Computed values

Ti<sub>2</sub>SeBr<sub>4</sub> (No. 44) was studied in r2SCAN+U+rVV10, where its unit cell volume equals 367.2 Å³ and its number of formula units Z equals 2. La<sub>2</sub>FeTe (No. 166) was studied in DFT-r2SCAN, where its unit-cell volume (hexagonal axes, 12 atoms) equals 379.8 Å³.